DFT results

r2SCAN with spin–orbit coupling gives AlCuSe4Sn (space group I-4) (remark: The undoped crystal's own electrons and holes change the coefficient by 10 μV/K or more up to 10¹⁸ per cm³ at 900 K, and the second set's often at heavier doping and lower temperature too. Those values hang on the gap, and on giving electrons and holes the same relaxation time. r2SCAN usually makes a gap too narrow. HSE06 gives these bands a gap of 1.52 eV) a thermoelectric power of the undoped crystal at 600 K with density-of-states scattering of -732 μV/K and a thermoelectric power of the undoped crystal at 900 K with density-of-states scattering of -478 μV/K.
HSE06 with spin–orbit coupling gives ThSiSe (space group I4/mmm) a thermoelectric power of the undoped crystal at 600 K with density-of-states scattering of 24 μV/K and a thermoelectric power of the undoped crystal at 900 K with density-of-states scattering of 26 μV/K.
r2SCAN with spin–orbit coupling predicts that BaAg2SnSeS3 (space group P1) (remark: The undoped crystal's own electrons and holes change the coefficient by 10 μV/K or more up to 10¹⁸ per cm³ at 900 K, and the second set's often at heavier doping and lower temperature too. Those values hang on the gap, and on giving electrons and holes the same relaxation time. r2SCAN usually makes a gap too narrow. HSE06 gives these bands a gap of 1.21 eV) has a thermoelectric power of the undoped crystal at 600 K with density-of-states scattering of -284 μV/K and a thermoelectric power of the undoped crystal at 900 K with density-of-states scattering of -176 μV/K.
r2SCAN with spin–orbit coupling gives Ag3In(AsO4)2 (space group C2/m) (remark: The undoped crystal's own electrons and holes change the coefficient by 10 μV/K or more up to 10¹⁸ per cm³ at 600 K and up to 10¹⁹ at 900 K, and the second set's often at heavier doping and lower temperature too. Those values, of which some even have their sign reversed, hang on the gap, and on giving electrons and holes the same relaxation time. r2SCAN usually makes a gap too narrow. HSE06 gives these bands a gap of 2.00 eV) a thermoelectric power of the undoped crystal at 600 K with density-of-states scattering of -638 μV/K and a thermoelectric power of the undoped crystal at 900 K with density-of-states scattering of -416 μV/K.
HSE06 with spin–orbit coupling gives Ge3IrLa (space group I4mm) a thermoelectric power of the undoped crystal at 300 K with density-of-states scattering of 1 μV/K, a thermoelectric power of the undoped crystal at 600 K with density-of-states scattering of 3 μV/K and a thermoelectric power of the undoped crystal at 900 K with density-of-states scattering of 4 μV/K.
r2SCAN with spin–orbit coupling predicts that Bi4Mg5Sr (space group P-3m1) (remark: The undoped crystal's own electrons and holes change the coefficient by 10 μV/K or more up to 10¹⁹ per cm³ at 300 K, up to 10²⁰ at 600 K and up to 10²⁰ at 900 K, and the second set's often at heavier doping and lower temperature too. Those values, of which some even have their sign reversed, hang on the gap, and on giving electrons and holes the same relaxation time. r2SCAN usually makes a gap too narrow. HSE06 gives these bands no gap) has a thermoelectric power of the undoped crystal at 300 K with density-of-states scattering of 95 μV/K and a thermoelectric power of the undoped crystal at 600 K with density-of-states scattering of 22 μV/K.
r2SCAN with spin–orbit coupling gives ordered CdSnAs1.5P0.5 (space group C2) (remark: The undoped crystal's own electrons and holes change the coefficient by 10 μV/K or more up to 10¹⁸ per cm³ at 300 K, up to 10¹⁹ at 600 K and up to 10¹⁹ at 900 K, and the second set's often at heavier doping and lower temperature too. Those values, of which some even have their sign reversed, hang on the gap, and on giving electrons and holes the same relaxation time. r2SCAN usually makes a gap too narrow. HSE06 gives these bands a gap of 0.50 eV) a thermoelectric power of the undoped crystal at 300 K with density-of-states scattering of -236 μV/K, a thermoelectric power of the undoped crystal at 600 K with density-of-states scattering of -108 μV/K and a thermoelectric power of the undoped crystal at 900 K with density-of-states scattering of -72 μV/K.
r2SCAN with spin–orbit coupling gives SSiTh (space group I4/mmm) (remark: The undoped crystal's own electrons and holes change the coefficient by 10 μV/K or more up to 10²¹ per cm³ at 300 K, up to 10²¹ at 600 K and up to 10²¹ at 900 K, and the second set's often at heavier doping and lower temperature too. Those values hang on the overlap, and on giving electrons and holes the same relaxation time. r2SCAN can close a real gap. HSE06 gives these bands no gap) a thermoelectric power of the undoped crystal at 600 K with density-of-states scattering of 40 μV/K and a thermoelectric power of the undoped crystal at 900 K with density-of-states scattering of 43 μV/K.
HSE06 with spin–orbit coupling predicts that Ga2Hf (space group I41/amd) has a thermoelectric power of the undoped crystal at 600 K with density-of-states scattering of 5 μV/K and a thermoelectric power of the undoped crystal at 900 K with density-of-states scattering of 11 μV/K.
r2SCAN with spin–orbit coupling predicts that InLaOSe2 (space group P4/nmm) (remark: The undoped crystal's own electrons and holes change the coefficient by 10 μV/K or more up to 10¹⁸ per cm³ at 900 K, and the second set's often at heavier doping and lower temperature too. Those values hang on the gap, and on giving electrons and holes the same relaxation time. r2SCAN usually makes a gap too narrow. HSE06 gives these bands a gap of 1.59 eV) has a thermoelectric power of the undoped crystal at 900 K with density-of-states scattering of -98 μV/K.
HSE06 with spin–orbit coupling gives PtSe4Sn (space group C2/m) a thermoelectric power of the undoped crystal at 600 K with density-of-states scattering of 690 μV/K and a thermoelectric power of the undoped crystal at 900 K with density-of-states scattering of 498 μV/K.
r2SCAN with spin–orbit coupling gives Ag2BeGeSe4 (space group I-4) (remark: The undoped crystal's own electrons and holes change the coefficient by 10 μV/K or more up to 10¹⁸ per cm³ at 900 K, and the second set's often at heavier doping and lower temperature too. Those values hang on the gap, and on giving electrons and holes the same relaxation time. r2SCAN usually makes a gap too narrow. HSE06 gives these bands a gap of 1.63 eV) a thermoelectric power of the undoped crystal at 600 K with density-of-states scattering of -894 μV/K and a thermoelectric power of the undoped crystal at 900 K with density-of-states scattering of -580 μV/K.
HSE06 with spin–orbit coupling predicts that AsLi (space group P21/c) has a thermoelectric power of the undoped crystal at 900 K with density-of-states scattering of 146 μV/K.
r2SCAN with spin–orbit coupling predicts that In2Te3 (space group Cc) (remark: The undoped crystal's own electrons and holes change the coefficient by 10 μV/K or more up to 10¹⁸ per cm³ at 900 K, and the second set's often at heavier doping and lower temperature too. Those values hang on the gap, and on giving electrons and holes the same relaxation time. r2SCAN usually makes a gap too narrow. HSE06 gives these bands a gap of 1.03 eV) has a thermoelectric power of the undoped crystal at 600 K with density-of-states scattering of -603 μV/K and a thermoelectric power of the undoped crystal at 900 K with density-of-states scattering of -393 μV/K.
r2SCAN with spin–orbit coupling predicts that AlBiNi2Zr2 (space group I-42d) (remark: The undoped crystal's own electrons and holes change the coefficient by 10 μV/K or more up to 10¹⁹ per cm³ at 600 K and up to 10²⁰ at 900 K, and the second set's often at heavier doping and lower temperature too. Those values, of which some even have their sign reversed, hang on the gap, and on giving electrons and holes the same relaxation time. HSE06 gives these bands a gap of 0.68 eV) has a thermoelectric power of the undoped crystal at 600 K with density-of-states scattering of -579 μV/K and a thermoelectric power of the undoped crystal at 900 K with density-of-states scattering of -411 μV/K.
r2SCAN with spin–orbit coupling predicts that Ag2BaS4Zr (space group I222) has a thermoelectric power of the undoped crystal at 600 K with density-of-states scattering of 827 μV/K and a thermoelectric power of the undoped crystal at 900 K with density-of-states scattering of 593 μV/K.